First-principles data

Se1 Te7 Zn8 (P3m1, no. 156) | hybrid DFT (HSE06) | unit cell volume (16 atoms) 452.6 Å³ | volume per atom 28.29 Å³
Nb2SiSTe (P3m1) | optB88-vdW | cell volume V 107.0 Å³ | number of formula units Z 1
Ta (Im-3m) | BEEF-vdW | unit cell volume (2 atoms) 36.70 Å³ | volume per atom 18.35 Å³
Cu1 O12 P3 V2 (C2, no. 5) | r2SCAN+U | volume of the conventional unit cell (Z = 4) 859.0 Å³ | volume per atom 11.93 Å³
Ge1 Li2 S1 Te2 (P3m1, no. 156) | r2SCAN+SOC | unit cell volume 131.7 Å³ | number of formula units Z 1
Y-Pt-Ag compound Y₄Pt₃Ag (Pm, no. 6) | DFT (r2SCAN) | cell volume 180.9 Å³ | number of atoms in the cell 8
Ca1 S1 Sb1 Y1 (P4/mmm, no. 123) | rev-vdW-DF2 | unit cell volume (Z = 1) 107.6 Å³
LiAgS (lithium silver sulfide) (P4/nmm, no. 129) | DFT-PBEsol | unit cell volume (6 atoms) 92.39 Å³
rocksalt TiN (Fm3̄m, no. 225) | DFT-PBE | cell volume (Z = 4) 76.86 Å³ | volume per atom 9.607 Å³
C1 Hf1 N1 W1 (P4/mmm, no. 123) | DFT-PBEsol | unit cell volume 43.63 Å³ | number of formula units Z 1
Zr4SbAs2P (P-6m2) | DFT (r2SCAN) | volume of the unit cell 168.2 Å³ | number of formula units Z 1
Sc-Co-Ni compound Sc₃CoNi₂ (P4/mmm, no. 123) | DFT (r2SCAN) (remark: doubtful) | volume of the unit cell (6 atoms) 93.62 Å³